First-principles data

Ga2AsP(112) [zincblende (110)]/NbRuSb(110) was studied in r²SCAN+rVV10 with HSE06 band edges, where its valence band discontinuity ΔEv (positive if higher in Ga2AsP) equals 0.15 eV and its conduction band discontinuity ΔEc (positive if higher in Ga2AsP) equals 0.92 eV.
Within SevenNet-0 (machine-learned potential), the yttrium nickel telluride Y2Ni2Te (P-6m2) (biaxial ε∥ = +1%, (0001) plane) is found to have a lowest optical-branch frequency at the BZ center (negative for an imaginary mode) of 84.60 cm^-1.
the sodium yttrium zinc chloride NaYZnCl6 (P-31c) was studied in r²SCAN+rVV10, where its shortest Zn–Cl bond length equals 2.47 angstrom, its shortest Y–Cl bond length equals 2.64 angstrom and its shortest Na–Cl bond length equals 2.80 angstrom.
Within r²SCAN+rVV10, Rb2Ba6Sb5HO (I4/mcm) is found to have a high-frequency edge of the phonon DOS of 988 cm^-1, a highest Γ-point LO phonon wavenumber of 988 cm^-1, a phonon band centre of 129 cm^-1, a θD (from mean phonon frequency) of 247 K, a width of the largest phonon bandgap of 492 cm^-1 and a vibrational zero-point energy of 24.0 meV atom⁻¹.